First-principles data

According to r2SCAN meta-GGA, Sr₆TiRu₂O₁₂ (space group C2/m) has an electron mass (along a) of 0.75 m_e and an electron mass (along b) of 0.75 m_e.
At the r2SCAN meta-GGA level, Li2Bi(CO3)(PO4) (space group P21) shows an electron mass (along b) of 3.7 m_e, an electron mass (at 4° from a) of 8.0 m_e and an electron mass (at 4° from the normal to the ab plane) of 20 m_e.
According to r2SCAN meta-GGA, Na₃Ag₅F₈ (space group R3̄m) has an electron mass (in the ab plane) of 0.52 m_e and an electron mass (along c) of 0.51 m_e.
At the r2SCAN+rVV10 level, Y₂Te₃ (space group R3̄m) shows an electron mass (in the ab plane) of 0.42 m_e and an electron mass (along c) of 0.70 m_e.
At the r2SCAN+rVV10 level, Tl₃CePm₂S₆ (space group C2/m) shows an electron mass (at 8° from the normal to the bc plane) of 4.2 m_e, an electron mass (at 8° from c) of 6.7 m_e and an electron mass (along b) of 8.5 m_e.
At the r2SCAN+rVV10 level, NaSr2InCl6 (space group R3) shows an electron mass (in the ab plane) of 1.3 m_e and an electron mass (along c) of 0.97 m_e.